Simulation summary

Formula & Space group & Case & Theory & Surface energy [J/m2] \\
\hline
rhombohedral NbMgO3 & R3c & (10-17) surface plane & DFT (r2SCAN) & 1.32 \\
La6N5 & C2/m & (20-1) surface & DFT (r2SCAN) & 0.82 \\